[HSE06] chalcopyrite silver gallium disulfide, gallium vacancy (VGa) (remark: further charges may be stable): ZPL position for electron capture by a center of charge +1 = 1.21 eV, Franck–Condon relaxation energy on electron trapping by the +1 charge state = 1.55 eV, average phonon energy ⟨ħω⟩ for electron trapping at a defect of charge +1 = 18 meV, lower bound on the Huang–Rhys factor S for electron capture in charge state +1 = 87.0, classical barrier height E_b for radiationless electron capture at defect charge +1 = 0.02 eV
[r²SCAN with HSE06 band edges] YCuSe2 (P2/m, No. 10), iron substituting for copper (FeCu): ZPL position for hole capture by a center of charge 0 = 0.90 eV, relaxation energy E_rel (hole capture, initial charge 0) = 0.30 eV, mean phonon energy of the q → q + 1 hole-capture transition with q = 0 = 22 meV, lower bound on the Huang–Rhys factor S for hole capture in charge state 0 = 13.6, classical barrier for nonradiative hole capture in charge state 0 = 0.29 eV, peak emission energy E_em for hole capture at charge 0 (if radiative) = 0.59 eV